Simulation summary

r²SCAN+rVV10 gives Sr2N (P63mc) a net magnetic moment of 0.00 μB per formula unit.

r²SCAN+U+rVV10 gives Na2CeVCl8 (P2/m) a net magnetic moment of 0.00 μB per formula unit.

r²SCAN+rVV10 gives WSbOF9 (P4/n) a net magnetic moment of 0.00 μB per formula unit.

r²SCAN gives Cs2SrF4 (I4/mmm) a net magnetic moment of 0.00 μB per formula unit.

r²SCAN predicts that Mn4N (Pm-3m) has a net magnetic moment of 14.12 μB per formula unit.

r²SCAN+SOC gives YMnSi (P4/nmm) (remark: other calculations of this phase find no net moment) a net magnetic moment of 1.99 μB per formula unit.

GGA-PBE predicts that Ni4Rh3Pt (P-4m2) has a net magnetic moment of 2.83 μB per formula unit.

r²SCAN+rVV10 gives Mg4In4SiTe12 (I-4) a net magnetic moment of 0.00 μB per formula unit.